Computed values

compound & space group & case & method & remark & result \\
\hline
cadmium sulfide CdS & R3m & holes & r²SCAN with spin–orbit coupling & - & Seebeck coefficient at 300 K (doping 1e+18 per cm³) 585 μV/K; Seebeck coefficient at 300 K (doping 1e+19 per cm³) 389 μV/K; Seebeck coefficient at 300 K (doping 1e+20 per cm³) 206 μV/K; Seebeck coefficient at 300 K (doping 1e+21 per cm³) 65 μV/K \\
potassium lanthanum niobium oxide KLa2NbO6 & C2/m & electrons & HSE06 with spin–orbit coupling & - & Seebeck coefficient at 300 K (doping 1e+18 per cm³) -627 μV/K; Seebeck coefficient at 300 K (doping 1e+19 per cm³) -429 μV/K; Seebeck coefficient at 300 K (doping 1e+20 per cm³) -233 μV/K; Seebeck coefficient at 300 K (doping 1e+21 per cm³) -64 μV/K \\
Ge3PO4F3 & P1 & electrons & r²SCAN with spin–orbit coupling & - & Seebeck coefficient at 300 K (doping 1e+18 per cm³) -602 μV/K; Seebeck coefficient at 300 K (doping 1e+19 per cm³) -405 μV/K; Seebeck coefficient at 300 K (doping 1e+20 per cm³) -220 μV/K; Seebeck coefficient at 300 K (doping 1e+21 per cm³) -95 μV/K \\
KBrF6 & R-3m & electrons & HSE06 with spin–orbit coupling & - & Seebeck coefficient at 300 K (doping 1e+18 per cm³) -752 μV/K; Seebeck coefficient at 300 K (doping 1e+19 per cm³) -553 μV/K; Seebeck coefficient at 300 K (doping 1e+20 per cm³) -357 μV/K; Seebeck coefficient at 300 K (doping 1e+21 per cm³) -172 μV/K \\
lithium calcium hafnium fluoride Li2CaHfF8 & I-4 & holes & r²SCAN with spin–orbit coupling & The holes are so heavy that they may hop rather than move in bands, which the calculation assumes & Seebeck coefficient at 300 K (doping 1e+18 per cm³) 839 μV/K; Seebeck coefficient at 300 K (doping 1e+19 per cm³) 641 μV/K; Seebeck coefficient at 300 K (doping 1e+20 per cm³) 442 μV/K; Seebeck coefficient at 300 K (doping 1e+21 per cm³) 245 μV/K \\
BaAg2SnSe4 & I222 & holes & r²SCAN with spin–orbit coupling & The undoped crystal's own electrons and holes change the coefficient by 10 μV/K or more up to 10¹⁸ per cm³ at 600 K and up to 10¹⁹ at 900 K, and the second set's often at heavier doping and lower temperature too. Those values hang on the gap, and on giving electrons and holes the same relaxation time. r2SCAN usually makes a gap too narrow. HSE06 gives these bands a gap of 0.88 eV & Seebeck coefficient at 300 K (doping 1e+18 per cm³) 374 μV/K; Seebeck coefficient at 300 K (doping 1e+19 per cm³) 186 μV/K; Seebeck coefficient at 300 K (doping 1e+20 per cm³) 57 μV/K \\
strontium scandium aluminum oxide Sr2ScAlO5 & Ima2 & electrons & HSE06 with spin–orbit coupling & - & Seebeck coefficient at 300 K (doping 1e+18 per cm³) -407 μV/K; Seebeck coefficient at 300 K (doping 1e+19 per cm³) -216 μV/K; Seebeck coefficient at 300 K (doping 1e+20 per cm³) -72 μV/K \\
21H-SiC & - & electrons & r²SCAN with spin–orbit coupling & - & Seebeck coefficient at 300 K (doping 1e+18 per cm³) -437 μV/K; Seebeck coefficient at 300 K (doping 1e+19 per cm³) -239 μV/K; Seebeck coefficient at 300 K (doping 1e+20 per cm³) -60 μV/K \\
AlAg2BSe4 & I-4 & holes & r²SCAN with spin–orbit coupling & - & Seebeck coefficient at 300 K (doping 1e+18 per cm³) 630 μV/K; Seebeck coefficient at 300 K (doping 1e+19 per cm³) 434 μV/K; Seebeck coefficient at 300 K (doping 1e+20 per cm³) 249 μV/K; Seebeck coefficient at 300 K (doping 1e+21 per cm³) 108 μV/K \\
ZnMgSi2As4 & I-4 & holes & r²SCAN with spin–orbit coupling & - & Seebeck coefficient at 300 K (doping 1e+18 per cm³) 398 μV/K; Seebeck coefficient at 300 K (doping 1e+19 per cm³) 226 μV/K; Seebeck coefficient at 300 K (doping 1e+20 per cm³) 122 μV/K; Seebeck coefficient at 300 K (doping 1e+21 per cm³) 51 μV/K \\
Ga2MoO6 & P42/mnm & electrons & r²SCAN with spin–orbit coupling & The undoped crystal's own electrons and holes change the coefficient by 10 μV/K or more up to 10¹⁸ per cm³ at 900 K, and the second set's often at heavier doping and lower temperature too. Those values hang on the gap, and on giving electrons and holes the same relaxation time. r2SCAN usually makes a gap too narrow. HSE06 gives these bands a gap of 2.00 eV & Seebeck coefficient at 300 K (doping 1e+18 per cm³) -471 μV/K; Seebeck coefficient at 300 K (doping 1e+19 per cm³) -276 μV/K; Seebeck coefficient at 300 K (doping 1e+20 per cm³) -110 μV/K; Seebeck coefficient at 300 K (doping 1e+21 per cm³) -30 μV/K \\
LaAg2BiO2Se2 & P4mm & holes & HSE06 with spin–orbit coupling & - & Seebeck coefficient at 300 K (doping 1e+18 per cm³) 646 μV/K; Seebeck coefficient at 300 K (doping 1e+19 per cm³) 448 μV/K; Seebeck coefficient at 300 K (doping 1e+20 per cm³) 253 μV/K; Seebeck coefficient at 300 K (doping 1e+21 per cm³) 89 μV/K \\
barium lanthanum zinc sulfide BaLa2ZnS5 & I4/mcm & holes & HSE06 with spin–orbit coupling & - & Seebeck coefficient at 300 K (doping 1e+18 per cm³) 508 μV/K; Seebeck coefficient at 300 K (doping 1e+19 per cm³) 313 μV/K; Seebeck coefficient at 300 K (doping 1e+20 per cm³) 148 μV/K; Seebeck coefficient at 300 K (doping 1e+21 per cm³) 46 μV/K \\
CrVO4-type InPO4 & - & holes & r²SCAN with spin–orbit coupling & - & Seebeck coefficient at 300 K (doping 1e+18 per cm³) 558 μV/K; Seebeck coefficient at 300 K (doping 1e+19 per cm³) 361 μV/K; Seebeck coefficient at 300 K (doping 1e+20 per cm³) 176 μV/K; Seebeck coefficient at 300 K (doping 1e+21 per cm³) 62 μV/K \\
Cu2GeO3 & Cc & holes & r²SCAN with spin–orbit coupling & The undoped crystal's own electrons and holes change the coefficient by 10 μV/K or more up to 10¹⁸ per cm³ at 300 K, up to 10²⁰ at 600 K and up to 10²¹ at 900 K, and the second set's often at heavier doping and lower temperature too. Those values, of which some even have their sign reversed, hang on the gap, and on giving electrons and holes the same relaxation time. r2SCAN usually makes a gap too narrow. HSE06 gives these bands a gap of 1.53 eV & Seebeck coefficient at 300 K (doping 1e+18 per cm³) 456 μV/K; Seebeck coefficient at 300 K (doping 1e+19 per cm³) 513 μV/K; Seebeck coefficient at 300 K (doping 1e+20 per cm³) 318 μV/K; Seebeck coefficient at 300 K (doping 1e+21 per cm³) 126 μV/K \\
palladium gallium phosphide Pd5GaP & P4/mmm & electrons & r²SCAN with spin–orbit coupling & The undoped crystal's own electrons and holes change the coefficient by 10 μV/K or more up to 10²¹ per cm³ at 300 K, up to 10²¹ at 600 K and up to 10²¹ at 900 K, and the second set's often at heavier doping and lower temperature too. Those values hang on the overlap, and on giving electrons and holes the same relaxation time. r2SCAN can close a real gap & Seebeck coefficient at 300 K (doping 1e+18 per cm³) -2 μV/K; Seebeck coefficient at 300 K (doping 1e+19 per cm³) -2 μV/K; Seebeck coefficient at 300 K (doping 1e+20 per cm³) -3 μV/K; Seebeck coefficient at 300 K (doping 1e+21 per cm³) -4 μV/K \\
Sc2GeSe4 & Fd-3m & electrons & HSE06 with spin–orbit coupling & - & Seebeck coefficient at 300 K (doping 1e+18 per cm³) -637 μV/K; Seebeck coefficient at 300 K (doping 1e+19 per cm³) -439 μV/K; Seebeck coefficient at 300 K (doping 1e+20 per cm³) -246 μV/K; Seebeck coefficient at 300 K (doping 1e+21 per cm³) -86 μV/K \\
AgInO5Se & C2/c & holes & HSE06 with spin–orbit coupling & - & Seebeck coefficient at 300 K (doping 1e+18 per cm³) 647 μV/K; Seebeck coefficient at 300 K (doping 1e+19 per cm³) 449 μV/K; Seebeck coefficient at 300 K (doping 1e+20 per cm³) 255 μV/K; Seebeck coefficient at 300 K (doping 1e+21 per cm³) 87 μV/K \\
AlGeP & P3m1 & holes & HSE06 with spin–orbit coupling & - & Seebeck coefficient at 300 K (doping 1e+18 per cm³) 392 μV/K; Seebeck coefficient at 300 K (doping 1e+19 per cm³) 207 μV/K; Seebeck coefficient at 300 K (doping 1e+20 per cm³) 72 μV/K; Seebeck coefficient at 300 K (doping 1e+21 per cm³) 20 μV/K \\
molybdenum nickel phosphide MoNiP8 & P-31c & holes & r²SCAN with spin–orbit coupling & The undoped crystal's own electrons and holes change the coefficient by 10 μV/K or more up to 10²¹ per cm³ at 300 K, up to 10²¹ at 600 K and up to 10²¹ at 900 K, and the second set's often at heavier doping and lower temperature too. Those values hang on the overlap, and on giving electrons and holes the same relaxation time. r2SCAN can close a real gap. HSE06 gives these bands no gap & Seebeck coefficient at 300 K (doping 1e+18 per cm³) 10 μV/K; Seebeck coefficient at 300 K (doping 1e+19 per cm³) 11 μV/K; Seebeck coefficient at 300 K (doping 1e+20 per cm³) 17 μV/K; Seebeck coefficient at 300 K (doping 1e+21 per cm³) 36 μV/K \\
MgBa3Si2O8 & P-3 & holes & r²SCAN with spin–orbit coupling & The holes are so heavy that they may hop rather than move in bands, which the calculation assumes & Seebeck coefficient at 300 K (doping 1e+18 per cm³) 717 μV/K; Seebeck coefficient at 300 K (doping 1e+19 per cm³) 518 μV/K; Seebeck coefficient at 300 K (doping 1e+20 per cm³) 320 μV/K; Seebeck coefficient at 300 K (doping 1e+21 per cm³) 130 μV/K \\
NaZn2(HPO4)(PO4) & P-1 & electrons & r²SCAN with spin–orbit coupling & - & Seebeck coefficient at 300 K (doping 1e+18 per cm³) -407 μV/K; Seebeck coefficient at 300 K (doping 1e+19 per cm³) -216 μV/K; Seebeck coefficient at 300 K (doping 1e+20 per cm³) -70 μV/K \\
CaNb2O4 & Pbcm & holes & r²SCAN with spin–orbit coupling & - & Seebeck coefficient at 300 K (doping 1e+18 per cm³) 447 μV/K; Seebeck coefficient at 300 K (doping 1e+19 per cm³) 253 μV/K; Seebeck coefficient at 300 K (doping 1e+20 per cm³) 95 μV/K; Seebeck coefficient at 300 K (doping 1e+21 per cm³) 25 μV/K \\
NZP-type BaTi4P6O24 & - & electrons & r²SCAN with spin–orbit coupling & The electrons are so heavy that they may hop rather than move in bands, which the calculation assumes & Seebeck coefficient at 300 K (doping 1e+18 per cm³) -776 μV/K; Seebeck coefficient at 300 K (doping 1e+19 per cm³) -578 μV/K; Seebeck coefficient at 300 K (doping 1e+20 per cm³) -379 μV/K; Seebeck coefficient at 300 K (doping 1e+21 per cm³) -184 μV/K \\
calcium tantalum oxide Ca3Ta2O8 & C2/c & electrons & HSE06 with spin–orbit coupling & The electrons are so heavy that they may hop rather than move in bands, which the calculation assumes & Seebeck coefficient at 300 K (doping 1e+18 per cm³) -726 μV/K; Seebeck coefficient at 300 K (doping 1e+19 per cm³) -528 μV/K; Seebeck coefficient at 300 K (doping 1e+20 per cm³) -332 μV/K; Seebeck coefficient at 300 K (doping 1e+21 per cm³) -145 μV/K \\
calcium silicide Ca5Si3 & I4/mcm & electrons & HSE06 with spin–orbit coupling & - & Seebeck coefficient at 300 K (doping 1e+18 per cm³) 12 μV/K; Seebeck coefficient at 300 K (doping 1e+19 per cm³) 10 μV/K; Seebeck coefficient at 300 K (doping 1e+20 per cm³) -18 μV/K; Seebeck coefficient at 300 K (doping 1e+21 per cm³) -22 μV/K \\
InSbS & C2/m & electrons & HSE06 with spin–orbit coupling & - & Seebeck coefficient at 300 K (doping 1e+18 per cm³) -348 μV/K; Seebeck coefficient at 300 K (doping 1e+19 per cm³) -164 μV/K; Seebeck coefficient at 300 K (doping 1e+20 per cm³) -50 μV/K \\
InAgGeS4 & I-4 & electrons & r²SCAN with spin–orbit coupling & - & Seebeck coefficient at 300 K (doping 1e+18 per cm³) -325 μV/K; Seebeck coefficient at 300 K (doping 1e+19 per cm³) -145 μV/K; Seebeck coefficient at 300 K (doping 1e+20 per cm³) -40 μV/K \\
CaTi2O5 & Pbam & holes & HSE06 with spin–orbit coupling & - & Seebeck coefficient at 300 K (doping 1e+18 per cm³) 724 μV/K; Seebeck coefficient at 300 K (doping 1e+19 per cm³) 526 μV/K; Seebeck coefficient at 300 K (doping 1e+20 per cm³) 331 μV/K; Seebeck coefficient at 300 K (doping 1e+21 per cm³) 157 μV/K \\
NaCs2AsO4 & P21/m & electrons & HSE06 with spin–orbit coupling & - & Seebeck coefficient at 300 K (doping 1e+18 per cm³) -373 μV/K; Seebeck coefficient at 300 K (doping 1e+19 per cm³) -186 μV/K; Seebeck coefficient at 300 K (doping 1e+20 per cm³) -57 μV/K \\
BaGeOF4 & Pbcm & electrons & HSE06 with spin–orbit coupling & - & Seebeck coefficient at 300 K (doping 1e+18 per cm³) -416 μV/K; Seebeck coefficient at 300 K (doping 1e+19 per cm³) -224 μV/K; Seebeck coefficient at 300 K (doping 1e+20 per cm³) -75 μV/K \\
Tl4GeS4 & Cc & holes & r²SCAN with spin–orbit coupling & - & Seebeck coefficient at 300 K (doping 1e+18 per cm³) 670 μV/K; Seebeck coefficient at 300 K (doping 1e+19 per cm³) 472 μV/K; Seebeck coefficient at 300 K (doping 1e+20 per cm³) 274 μV/K; Seebeck coefficient at 300 K (doping 1e+21 per cm³) 77 μV/K \\